{"compound": "CrAm6Si2S14", "space_group": "P3, #143", "method": "r2SCAN meta-GGA", "mean Bader charge on chromium atoms [e]": 1.36, "mean Bader charge on americium atoms [e]": 1.76, "mean Bader charge on silicon atoms [e]": 2.72, "mean Bader charge on sulfur atoms [e]": -1.24}